Computed values

RbCdVF6 in Imma was studied in r2SCAN+U, where its unit cell volume (Z = 4) equals 558.7 Å³.